First-principles data

Formula & Symmetry & System & Method & Remark & Result & measured \\
\hline
YIrP & I4$_1$md & - & r²SCAN & - & Drude plasma frequency 3.85 eV; square root of the mean-square Fermi velocity 4.87 ×10⁵ m/s; ρλ 16.6 ×10⁻¹⁶ Ω m²; minimum unscreened plasma frequency 3.03 eV; maximum plasma frequency 4.20 eV; figure of merit ρλ along the optimal transport axis 13.8 ×10⁻¹⁶ Ω m² & - \\
BiTeBr & Pmmn & - & r²SCAN+rVV10 & - & theoretical density 6.45 g/cm³; energy relative to competing phases 80 meV atom⁻¹; energy of cohesion 2.65 eV per atom & BiTeBr (P3m1): density 6.65 g/cm³ \\
K$_2$TaNbO$_6$ & Imm2 & - & GGA-PBEsol & - & average electronic part of the relative permittivity 5.588; n$_{avg}$ (long-wavelength limit, mean over directions) 2.364 & KTa0.5Nb0.5O3 (alloy): refractive index 2.275 (film, at 488 nm) \\
Ti$_3$CrC$_2$As$_2$ & P3m1 & (10$\bar{1}$2) surface plane, Cr-terminated, with TiAs beneath & r²SCAN & - & WF 4.12 eV & - \\
Si$_{0.3}$N$_{0.14}$O$_{0.1}$H$_{0.46}$ glass (ρ = 1.978 g/cm³) & - & - & r²SCAN+rVV10 & a learned potential made the glass & Cahill–Pohl κ$_{min}$ at 300 K 1.1 W/(m·K); κ$_{min}$ (Cahill-Pohl, high-T limit) 1.3 W/(m·K); speed of sound (longitudinal) 5.57 km s⁻¹; transverse sound velocity 2.95 km s⁻¹ & - \\
ZrTiO$_4$ & I4$_1$/a & - & r²SCAN & - & Fröhlich α (electrons) 4.25; electron polaron stabilization energy 337 meV; dimensionless Fröhlich hole–phonon coupling constant 2.95; binding energy E$_{pol}$ of a hole polaron 231 meV; polaron effective mass m$_p$* (holes) 3.8 mₑ; average LO phonon energy 75 meV & - \\
BaW2TeO9 & P21 & - & r²SCAN & signs depend on the cell's orientation & ionic part of the EO coefficient r$_{12}$ 3.73 pm/V; ionic part of the EO coefficient r$_{32}$ 2.97 pm/V; ionic part of the EO coefficient r$_{22}$ 2.37 pm/V; ionic part of the EO coefficient r$_{52}$ -1.96 pm/V; ionic part of the EO coefficient r$_{41}$ -1.18 pm/V; ionic part of the EO coefficient r$_{43}$ 0.75 pm/V & - \\
hexagonal Pd$_2$Ge & P$\bar{6}$2m & sheared by +3.6% between the [0001] and [11$\bar{2}$0] axes & GGA-PBEsol & without LO-TO splitting & maximum zone-center phonon frequency (no LO-TO splitting) 253 1/cm & - \\
Sc$_6$PtZn$_5$ & Cmmm & - & r²SCAN & - & average Bader volume per Sc atom 11.8 Å^3; average Bader volume per Pt atom 30.7 Å^3; average Bader volume per Zn atom 23.5 Å^3 & - \\
TiNBr & R$\bar{3}$m & -2% [11$\bar{2}$0] uniaxial strain & DD-RSH-CAM & - & calculated bandgap energy 1.76 eV & - \\
KTiHF$_6$ & P1 & - & r²SCAN shifted to the HSE06 gap & - & n$_∞$ 1.46; ion-clamped dielectric constant 2.13; RI at 589 nm 1.47; optical birefringence (λ → ∞) 0.058; birefringence (λ = 589 nm) 0.061; Abbe value 57 & - \\
C24H12Br2F8N6O2 & P-1 & - & r²SCAN & - & bandgap (r2SCAN, SOC not included) 2.07 eV & - \\